Calculated properties

Formula & Symmetry & Functional & Unit cell volume [Å³] & Number of formula units Z \\
\hline
orthorhombic HgNb4Ti2Zn & Pmmm, #47 & r2SCAN & 139.4 & 1 \\